At the r²SCAN level, AuCu3-type lanthanum tristannide shows a cell volume of 110.1 Å³ and a number of formula units Z of 1.

According to MS-B86bl, Au2C (P63/mmc) has a cell volume of 85.54 Å³ and a number of atoms in the cell of 6.

At the r²SCAN level, TaNbC2 (Imm2) shows a cell volume of 92.51 Å³ and a number of formula units Z of 2.

At the r2SCAN+rVV10 level, HfTi3Ga4Sb4 (I4mm) shows a cell volume (24 atoms) of 468.9 Å³.